First-principles data

Task: estimate the Stillinger-Weber (force field) result for CdHgSeTe in P3m1.
Answer: minimum optical phonon frequency ω_min at the Γ point (imaginary modes negative) 50.71 cm⁻¹

Task: estimate the GGA-PBEsol result for CaAl2Ga2 in P-3m1.
Answer: minimum optical phonon frequency ω_min at the Γ point (imaginary modes negative) 102.9 cm⁻¹, phonon-limited basal-plane resistivity at room temperature 21.67 μΩ·cm, electron-phonon mass enhancement parameter λ 0.600 and conduction-electron mean free path at room temperature 6.041 nm

Task: estimate the PET-MAD-S 1.6 (machine-learned potential) result for fluorite-type nickel disilicide (at 12 GPa).
Answer: minimum optical phonon frequency ω_min at the Γ point (imaginary modes negative) 365.1 cm⁻¹

Task: estimate the GGA-PBEsol result for a 2D sheet of MoTe2 (molybdenum ditelluride) (+4.8% uniaxial strain along a shortest lattice vector, other dimensions held).
Answer: minimum optical phonon frequency ω_min at the Γ point (imaginary modes negative) 116.2 cm⁻¹

Q: What does GGA-PBEsol give for CuMg in Pm-3m (+2.25% shear strain between [001] and [110])?
A: The minimum optical phonon frequency ω_min at the Γ point (imaginary modes negative) is 233.3 cm⁻¹.

Task: estimate the GGA-PBEsol result for Ga2AlBN4 in P-42m.
Answer: minimum optical phonon frequency ω_min at the Γ point (imaginary modes negative) 199.1 cm⁻¹, mean high-frequency relative permittivity 5.522, n_∞ (orientational average) 2.350 and extraordinary minus ordinary refractive index 0.031

Task: estimate the PET-OMAD-S (machine-learned potential) result for NaZnF3 (sodium zinc fluoride) in Pm-3m.
Answer: minimum optical phonon frequency ω_min at the Γ point (imaginary modes negative) -79.27 cm⁻¹

Task: estimate the PET-OMat-S (machine-learned potential) result for ZrTi3N2 in Amm2.
Answer: minimum optical phonon frequency ω_min at the Γ point (imaginary modes negative) -43.96 cm⁻¹

Q: What does PET-MAD-S 1.6 (machine-learned potential) give for AuAg2Cd in P-3m1?
A: The minimum optical phonon frequency ω_min at the Γ point (imaginary modes negative) is 44.75 cm⁻¹.

Q: What does GGA-PBEsol give for GaAl2P3 in I-4m2 (-0.8% uniaxial strain along [001])?
A: The minimum optical phonon frequency ω_min at the Γ point (imaginary modes negative) is 105.2 cm⁻¹, the average κ_L at room temperature is 38.72 W/(m·K), the lattice thermal conductivity κ_⊥ (normal to c) at room temperature is 43.29 W/(m·K) and the average κ_L at room temperature (isotopically pure) is 39.50 W/(m·K).

Q: What does PET-OMAD-S (machine-learned potential) give for Ti2Cd in I4/mmm?
A: The minimum optical phonon frequency ω_min at the Γ point (imaginary modes negative) is 108.1 cm⁻¹.

Q: What does r²SCAN give for Au2CuAl in I-4m2?
A: The minimum optical phonon frequency ω_min at the Γ point (imaginary modes negative) is 79.24 cm⁻¹.

Task: estimate the GGA-PBEsol result for tetragonal YC2 in I4/mmm (-2% uniaxial strain along [001]).
Answer: minimum optical phonon frequency ω_min at the Γ point (imaginary modes negative) 331.4 cm⁻¹

Task: estimate the CHGNet 0.3.0 (machine-learned potential) result for α-diplatinum silicide (+1% uniaxial strain along [001]).
Answer: minimum optical phonon frequency ω_min at the Γ point (imaginary modes negative) 73.67 cm⁻¹

Q: What does GGA-PBEsol give for calcite-type aluminum orthoborate in R-3c?
A: The minimum optical phonon frequency ω_min at the Γ point (imaginary modes negative) is 314.1 cm⁻¹, the average κ_L at room temperature is 41.92 W/(m·K), the lattice thermal conductivity κ_⊥ (normal to c) at room temperature is 42.94 W/(m·K), the c-axis phonon thermal conductivity κ_ph at room temperature is 39.87 W/(m·K) and the average κ_L at room temperature (isotopically pure) is 42.51 W/(m·K).

Task: estimate the MEAM (force field) result for L12 PdCu3 in Pm-3m (+0.8% biaxial strain in the (001) plane).
Answer: minimum optical phonon frequency ω_min at the Γ point (imaginary modes negative) 120.5 cm⁻¹

Task: estimate the SevenNet-0 (machine-learned potential) result for RhCuAl in F-43m.
Answer: minimum optical phonon frequency ω_min at the Γ point (imaginary modes negative) 188.5 cm⁻¹

Task: estimate the PBE+D3(BJ) result for Hf3S4Se2 in P-3m1 (+2% biaxial strain in the (0001) plane).
Answer: minimum optical phonon frequency ω_min at the Γ point (imaginary modes negative) 20.26 cm⁻¹

Task: estimate the GGA-PBEsol result for ordered AlAs0.5Sb0.5 in P-4m2.
Answer: minimum optical phonon frequency ω_min at the Γ point (imaginary modes negative) 74.43 cm⁻¹

Task: estimate the GGA-PBEsol result for MgGeN2 (magnesium germanium nitride) in I-42d.
Answer: minimum optical phonon frequency ω_min at the Γ point (imaginary modes negative) 249.5 cm⁻¹, mean high-frequency relative permittivity 5.098, average κ_L at room temperature 59.74 W/(m·K), lattice thermal conductivity κ_⊥ (normal to c) at room temperature 58.48 W/(m·K), c-axis phonon thermal conductivity κ_ph at room temperature 62.27 W/(m·K) and average κ_L at room temperature (isotopically pure) 66.13 W/(m·K)

Q: What does GGA-PBEsol give for NaZnAs in P4/nmm (-0.75% biaxial strain in the (001) plane)?
A: The minimum optical phonon frequency ω_min at the Γ point (imaginary modes negative) is 64.15 cm⁻¹, the average κ_L at room temperature is 2.689 W/(m·K), the lattice thermal conductivity κ_⊥ (normal to c) at room temperature is 3.230 W/(m·K), the c-axis phonon thermal conductivity κ_ph at room temperature is 1.608 W/(m·K) and the average κ_L at room temperature (isotopically pure) is 2.702 W/(m·K).

Q: What does r²SCAN give for TaWMo2 in Fm-3m?
A: The minimum optical phonon frequency ω_min at the Γ point (imaginary modes negative) is 165.7 cm⁻¹, the electron-phonon mass enhancement parameter λ is 0.241 and the conduction-electron mean free path at room temperature is 18.54 nm.

Q: What does GGA-PBEsol give for KLaO2 in R-3m?
A: The minimum optical phonon frequency ω_min at the Γ point (imaginary modes negative) is 88.81 cm⁻¹, the average κ_L at room temperature is 4.800 W/(m·K), the lattice thermal conductivity κ_⊥ (normal to c) at room temperature is 5.994 W/(m·K), the c-axis phonon thermal conductivity κ_ph at room temperature is 2.412 W/(m·K) and the average κ_L at room temperature (isotopically pure) is 4.816 W/(m·K).

Q: What does GGA-PBEsol give for Cu3Bi2 in P-3m1?
A: The minimum optical phonon frequency ω_min at the Γ point (imaginary modes negative) is 60.16 cm⁻¹.